First-principles data

r²SCAN+rVV10 gives a Fe(110) [Im-3m]/PbO(100) [Pbcm] stack (remark: this method failed a lab check: work of separation) a work of separation of 0.93 J/m².
r²SCAN+rVV10 predicts that a NiGe(001) [Pnma]/YIr<sub>2</sub>(100) [Fd-3m] stack has a work of separation of 3.75 J/m², a shortest distance across of 2.43 Å and a contact potential of 0.68 eV.
r²SCAN+rVV10 gives a HfIr<sub>3</sub>(100) [Pm-3m]/MoN(10-10) [P6<sub>3</sub>mc] stack a work of separation of 5.00 J/m² and a shortest distance across of 1.96 Å.
r²SCAN+rVV10 predicts that an Ir(110) [Fm-3m]/Sr<sub>2</sub>TiO<sub>4</sub>(001) [I4/mmm] stack, coincidence cell 2 (remark: this method failed a lab check: work of separation) has a work of separation of 1.92 J/m².
r²SCAN+rVV10 predicts that a PbTe(100) [Fm-3m]/CdSe(11-20) [P6<sub>3</sub>mc] stack has a work of separation of 0.31 J/m², a shortest distance across of 2.99 Å and an interface dipole of -0.43 eV.
r²SCAN+rVV10 predicts that Cmcm ScGe(001) on Cmcm Ta3N5(001) (remark: this method failed a lab check: work of separation) has a work of separation of 2.73 J/m².
r²SCAN+rVV10 gives a NdCd(110) [Pm-3m]/GdScO<sub>3</sub>(100) [Pnma] stack (remark: this method failed a lab check: work of separation) a work of separation of 1.76 J/m².
r²SCAN+rVV10 gives C2/m Ga2O3(100) on Pm-3m BaSnO3(100) a work of separation of 1.99 J/m², a shortest distance across of 2.00 Å and an interface dipole of 0.611 eV.
r²SCAN+rVV10 gives Fm-3m Co2FeGa(110) on Cmc21 HfGeTe4(010) (remark: this method failed a lab check: work of separation) a work of separation of 0.954 J/m².
r²SCAN+rVV10 gives K(110)/ZrN(001) a work of separation of 0.44 J/m², a work of adhesion (at most twice the metal's surface energy) of 0.26 J/m², a contact angle of 0 degrees and a spacing of 3.25 Å.
r²SCAN+rVV10 predicts that a Pt(100) [Fm-3m]/Zn<sub>2</sub>SiO<sub>4</sub>(21-31) [R-3] stack (remark: this method failed a lab check: work of separation) has a work of separation of 1.56 J/m².
r²SCAN+rVV10 gives a Mo<sub>3</sub>Ga(100) [Pm-3n]/TmTl(110) [Pm-3m] stack a work of separation of 2.78 J/m², a shortest distance across of 2.74 Å and a contact potential of 0.93 eV.
r²SCAN+rVV10 gives an YbSi<sub>2</sub>(10-11) [P6/mmm]/SrTl(100) [Pm-3m] stack, coincidence cell 2 a work of separation of 1.23 J/m², a shortest distance across of 2.67 Å and a contact potential of 0.126 eV.
r²SCAN+rVV10 predicts that F-43m InAs(100) on I4/mcm RbN3(001) has a work of separation of 0.91 J/m², a shortest distance across of 2.33 Å and an interface dipole of 0.47 eV.
r²SCAN+rVV10 gives a ZnSnSb<sub>2</sub>(100) [I-42d]/CaSe(100) [Fm-3m] stack a work of separation of 0.192 J/m², a shortest distance across of 3.41 Å and an interface dipole of 0.266 eV.
r²SCAN+rVV10 gives a Sr<sub>2</sub>Ge(001) [Pnma]/SeO<sub>2</sub>(100) [P4<sub>2</sub>/mbc] stack a work of separation of 4.14 J/m², a shortest distance across of 1.86 Å and an interface dipole of -2.83 eV.
r²SCAN+rVV10 predicts that an AgSbF<sub>6</sub>(100) [Ia-3]/SnO<sub>2</sub>(100) [P4<sub>2</sub>/mnm] stack has a work of separation of 0.433 J/m², a shortest distance across of 2.15 Å and an interface dipole of 0.267 eV.
r²SCAN+rVV10 predicts that a CaO<sub>2</sub>H<sub>2</sub>(0001) [P-3m1]/BN(100) [F-43m] stack, coincidence cell 2 has a work of separation of 2.00 J/m², a shortest distance across of 1.02 Å and an interface dipole of -2.95 eV.
r²SCAN+rVV10 gives a ScF<sub>3</sub>(100) [Pm-3m]/Si(110) [Fd-3m] stack a work of separation of 1.02 J/m², a shortest distance across of 1.74 Å and an interface dipole of 0.282 eV.
r²SCAN+rVV10 predicts that a TiO<sub>2</sub>(100) [P4<sub>2</sub>/mnm]/MgAs<sub>4</sub>(101) [P4<sub>1</sub>2<sub>1</sub>2] stack has a work of separation of 0.63 J/m², a shortest distance across of 1.96 Å and an interface dipole of 1.02 eV.
r²SCAN+rVV10 gives a ZrGeTe<sub>4</sub>(010) [Cmc2<sub>1</sub>]/Si(110) [Fd-3m] stack a work of separation of 0.855 J/m², a shortest distance across of 2.65 Å and an interface dipole of -0.736 eV.
r²SCAN+rVV10 predicts that an InSe(0001) [P6<sub>3</sub>/mmc]/ScVO<sub>4</sub>(101) [I4<sub>1</sub>/amd] stack, coincidence cell 2 has a work of separation of 0.361 J/m², a shortest distance across of 2.96 Å and an interface dipole of -0.181 eV.
r²SCAN+rVV10 predicts that a Ta<sub>3</sub>B<sub>2</sub>(100) [P4/mbm]/Sr<sub>2</sub>TiO<sub>4</sub>(110) [I4/mmm] stack (remark: this method failed a lab check: work of separation) has a work of separation of 2.01 J/m².
r²SCAN+rVV10 gives R-3m KLuS2(10-14) on Fm-3m PbSe(111) a work of separation of 0.369 J/m², a shortest distance across of 3.01 Å and an interface dipole of -0.160 eV.